compound & theory & hole self-trapping energy [eV] & depth of the self-trapped hole's level [eV] & depth of the level of a hole self-trapped on O [eV] \\
\hline
sodalite-type Ca$_{4}$Al$_{6}$O$_{13}$ & r2SCAN & 1.01 & 2.08 & 2.08 \\